At the DFT-r2SCAN level, ZrY [Pmmn] shows a μ0M of 0.037 T and a Fermi-level spin polarization of 5 %.

At the DFT-r2SCAN level, IrSrF6 [C2/m] shows a μ0M of 0.11 T.

At the DFT-r2SCAN level, TaWCr4 [F-43m] shows a μ0M of 0.084 T and a Fermi-level spin polarization of 14 %.

At the r2SCAN+rVV10 level, U3YK4S8 [R-3m] shows a μ0M of 0.25 T and a Fermi-level spin polarization of 100 %.

At the DFT-r2SCAN level, Ga4La3Ba5O16 [P1] shows a μ0M of 0.026 T and a Fermi-level spin polarization of -83 %.

According to r2SCAN+rVV10, PuNp2K3S6 [C2/m] has a μ0M of 0.47 T.

At the r2SCAN+rVV10 level, Bi2MnY6 [P-62m] shows a μ0M of 0.060 T and a Fermi-level spin polarization of 26 %.

According to DFT-r2SCAN, ZnCu3Zr2 [P63/mmc] has a μ0M of 0.26 T and a Fermi-level spin polarization of 28 %.

According to r2SCAN+U, Cu2SnV3(PO4)6 [P1] has a μ0M of 0.079 T.

At the DFT-r2SCAN level, Ag2Mg3Ba4 [C2/m] shows a μ0M of 0.006 T and a Fermi-level spin polarization of 4 %.

According to DFT-r2SCAN, PdNi4Nb [F-43m] has a μ0M of 0.14 T and a Fermi-level spin polarization of -16 %.

At the r2SCAN+U level, BaSrCoF6 [P-31c] shows a μ0M of 0.22 T.

According to r2SCAN+rVV10, MnTeBr [Pmmn] has a μ0M of 0.59 T and a Fermi-level spin polarization of 87 %.

According to DFT-r2SCAN, Y16Mg3Rh4Al [R3m] has a μ0M of 0.042 T and a Fermi-level spin polarization of 0.0 %.

At the DFT-r2SCAN level, AlCu2Sc6 [Immm] shows a μ0M of 0.029 T and a Fermi-level spin polarization of -5 %.

At the r2SCAN+rVV10 level, Cu2EuBaSb2 [P-3m1] shows a μ0M of 0.52 T and a Fermi-level spin polarization of 92 %.

At the r2SCAN+rVV10 level, Pu2MnTl3Te6 [C2/m] shows a μ0M of 0.41 T and a Fermi-level spin polarization of 84 %.

At the DFT-r2SCAN level, Fe2Sr2OSe2F2 [I4/mmm] shows a μ0M of 0.00 T and a min(E_non-FM) − EFM of -53 meV per magnetic atom.

According to DFT-r2SCAN, Fe2Pt8Ga [C2/m] has a μ0M of 0.62 T and a Fermi-level spin polarization of -33 %.

According to r2SCAN+U, Cr3LiCs2F12 [R-3m] has a μ0M of 0.39 T.

According to DFT-r2SCAN, NiFe [C2/m] has a μ0M of 1.86 T and a Fermi-level spin polarization of -63 %. As measured, NiFe (fcc, Fm-3m) has a saturation magnetisation of 1.6 T.

At the DFT-r2SCAN level, Rh5Gd2B4 [Fmmm] shows a μ0M of 1.14 T and a Fermi-level spin polarization of 37 %.

At the DFT-r2SCAN level, In4Co2Sc3 [P-6] shows a μ0M of 0.045 T and a Fermi-level spin polarization of -35 %.

At the DFT-r2SCAN level, Cu5Pd4Rh [P4/mmm] shows a μ0M of 0.13 T and a Fermi-level spin polarization of -55 %.

At the DFT-r2SCAN level, TaAm3O6Cl3 [P63/m] shows a μ0M of 1.02 T and a Fermi-level spin polarization of 100 %.

At the r2SCAN+U level, Cs4U3Si4O17 [Cm] shows a μ0M of 0.093 T.

According to r2SCAN+rVV10, PuRb12O7 [R-3] has a μ0M of 0.015 T and a Fermi-level spin polarization of -1 %.

At the DFT-r2SCAN level, NbGdSrBaO6 [P-1] shows a μ0M of 0.55 T.

According to DFT-r2SCAN, Ni4Pt3 [R3] has a μ0M of 0.58 T and a Fermi-level spin polarization of -74 %.

According to r2SCAN+rVV10, Pu2UTl2Se6 [C2/m] has a μ0M of 0.40 T.

At the r2SCAN+U level, FeAg3F7 [Cm] shows a μ0M of 0.31 T.

According to DFT-r2SCAN, FeRh5Ga2 [I4/mmm] has a μ0M of 0.50 T and a Fermi-level spin polarization of 38 %.